Calculated properties

| formula | space group | functional | hardening of the highest Raman-active phonon for 1% linear compression [cm^-1] |
|---|---|---|---|
| AlGe2As | I-42d, #122 | r2SCAN+rVV10 | 12.0 |
| Er2ZnGe3 (erbium zinc germanide) | Fmmm, #69 | r²SCAN | 7.21 |